Computed values

Mg14GaSb (space group Amm2)
functional: r2SCAN meta-GGA
DOS at EF with SOC: 0.33 per eV per atom

Au2AsP2 (space group No. 12)
functional: r2SCAN meta-GGA
DOS at EF with SOC: 0.014 per eV per atom

MnTa2Se6 (space group No. 12)
functional: r2SCAN+rVV10
DOS at EF with SOC: 0.41 per eV per atom

Cu3Au2Ga2 (space group C2/m)
functional: r2SCAN meta-GGA
DOS at EF with SOC: 0.26 per eV per atom

V6WMn2 (space group No. 12)
functional: r2SCAN meta-GGA
DOS at EF with SOC: 0.74 per eV per atom
E_coh (SOC): 4.71 eV/atom

Ag2Sn3Se8 (space group No. 12)
functional: r2SCAN+rVV10
DOS at EF with SOC: 0.31 per eV per atom

Y5Ir4Au (space group No. 123)
functional: r2SCAN meta-GGA
DOS at EF with SOC: 0.32 per eV per atom

HfTa5Mn6 (space group No. 65)
functional: r2SCAN meta-GGA
DOS at EF with SOC: 0.30 per eV per atom
E_coh (SOC): 5.36 eV/atom

MgRh4Zn2Sn (space group R-3m)
functional: r2SCAN meta-GGA
DOS at EF with SOC: 0.30 per eV per atom

Ba3Pt2Ag4 (space group No. 12)
functional: r2SCAN meta-GGA
DOS at EF with SOC: 0.33 per eV per atom

Pd2Ag5Au5 (space group No. 12)
functional: r2SCAN meta-GGA
DOS at EF with SOC: 0.26 per eV per atom

SrIrGa3 (space group No. 107)
functional: r2SCAN meta-GGA
DOS at EF with SOC: 0.47 per eV per atom

Y2Os2Ge2B (space group C2/m)
functional: r2SCAN meta-GGA
DOS at EF with SOC: 0.34 per eV per atom

YAuGa (space group No. 62)
functional: r2SCAN meta-GGA
DOS at EF with SOC: 0.39 per eV per atom

La4SbAs2P (space group No. 10)
functional: r2SCAN+rVV10
DOS at EF with SOC: 0.04 per eV per atom

BaBiAs (space group No. 11)
functional: r2SCAN+rVV10
DOS at EF with SOC: 0.36 per eV per atom

V3Au2 (space group I4/mmm)
functional: r2SCAN meta-GGA
DOS at EF with SOC: 0.68 per eV per atom

TaVRh6 (space group No. 123)
functional: r2SCAN meta-GGA
DOS at EF with SOC: 0.47 per eV per atom
E_coh (SOC): 5.98 eV/atom

HfZr3Zn8 (space group No. 156)
functional: r2SCAN meta-GGA
DOS at EF with SOC: 0.41 per eV per atom
E_coh (SOC): 3.22 eV/atom

AgAu2Al2 (space group No. 127)
functional: r2SCAN meta-GGA
DOS at EF with SOC: 0.28 per eV per atom

Sc3RuGa3Sn2 (space group P-62m)
functional: r2SCAN meta-GGA
DOS at EF with SOC: 0.26 per eV per atom

Hf6CoZn2 (space group No. 189)
functional: r2SCAN meta-GGA
DOS at EF with SOC: 1.10 per eV per atom
E_coh (SOC): 5.03 eV/atom

Fr2Rb2CuO2 (space group No. 12)
functional: r2SCAN+rVV10
DOS at EF with SOC: 0.20 per eV per atom

MgIr2O6 (space group No. 150)
functional: r2SCAN meta-GGA
DOS at EF with SOC: 0.53 per eV per atom
E_coh (SOC): 4.79 eV/atom